formula & symmetry & theory & result \\
\hline
WMoIr2Ru4 & Amm2, no. 38 & PET-OMat-S (machine-learned potential) & unit-cell volume 230.2 Å³; number of formula units Z 2; volume per atom 14.38 Å³ \\
TaCoAl5 & P4/mmm & DFT (r2SCAN) & unit-cell volume 106.0 Å³; number of formula units Z 1 \\
Bi2GeTe4 & C2/m, no. 12 & DFT (PBEsol) & unit cell volume 458.8 Å³; number of atoms in the cell 14 \\
LuYO2I2 & Pmma & HSE06+D3 & unit cell volume 264.5 Å³; number of atoms in the cell 12 \\
SrCaNi8Sn4 & I422, no. 97 & DFT (r2SCAN) & volume of the conventional unit cell 465.6 Å³; number of formula units Z 2 \\
CdSiMoO6 & P312 & BLYP & unit cell volume (9 atoms) 108.9 Å³ \\
YZrI6 & R32, no. 155 & r²SCAN+rVV10 & cell volume V (hexagonal axes) 1934 Å³; number of atoms in the cell 48 \\
W3Mo2S7Se3 & Cm, no. 8 & r²SCAN+D3(BJ) & unit cell volume 562.0 Å³; number of formula units Z 2 \\
Nb3Si5C8 & P3m1 & DFT (r2SCAN) & cell volume (16 atoms) 189.4 Å³; volume per atom 11.84 Å³ \\
VTaP2 & P-3m1, no. 164 & hybrid DFT (HSE06) & unit cell volume 57.03 Å³; number of formula units Z 1; volume per atom 14.26 Å³ \\
Mg7CdO8 & P4/mmm, no. 123 & hybrid DFT (HSE06) & unit cell volume 158.6 Å³; number of formula units Z 1; volume per atom 9.910 Å³ \\
GeBiSbTe4 & R3m, no. 160 & rev-vdW-DF2 & unit cell volume (hexagonal axes, 21 atoms) 670.6 Å³ \\
KCrUO6(NO3) & P21/c & DFT (r2SCAN) & unit cell volume (Z = 4) 846.6 Å³ \\
Mg6Cr2RhV9O24 & P-1, no. 2 & r²SCAN+U & unit cell volume 448.6 Å³; number of atoms in the cell 42 \\
Cu5AsSe6 & C2/m & DFT (r2SCAN) & unit-cell volume (Z = 2) 430.1 Å³; volume per atom 17.92 Å³ \\
BeGeSi29N40 & P1, no. 1 & DFT (r2SCAN) & unit cell volume (71 atoms) 732.0 Å³ \\
tetragonal lead(II) titanate & - & hybrid DFT (HSE06) & unit cell volume 67.90 Å³; number of formula units Z 1; volume per atom 13.58 Å³ \\
vacancy-ordered double perovskite Cs2SnBr6 & Fm-3m & r²SCANh & volume of the unit cell (36 atoms) 1322 Å³; volume per atom 36.71 Å³ \\
ScTi2NbC4 & Imma & PET-OMAD-S (machine-learned potential) & unit-cell volume (32 atoms) 342.4 Å³ \\
Pb3Zn2S4Te & R3m, no. 160 & DFT (PBEsol) & unit cell volume (hexagonal axes) 866.1 Å³; number of atoms in the cell 30 \\
SnMgO2 & P4mm & vdW-DF-cx & unit cell volume (Z = 1) 69.93 Å³; volume per atom 17.48 Å³ \\
Cu4Zn2Si2Se5S3 & P1, no. 1 & PET-OMat-S (machine-learned potential) & conventional cell volume 326.9 Å³; number of formula units Z 1; volume per atom 20.43 Å³ \\
Pt3InC & Pm-3m, no. 221 & vdW-DF3-opt2 & volume of the unit cell (Z = 1) 75.46 Å³; volume per atom 15.09 Å³ \\
FeSi3P5 & P1, no. 1 & r²SCAN+rVV10 & unit cell volume 141.8 Å³; number of formula units Z 1 \\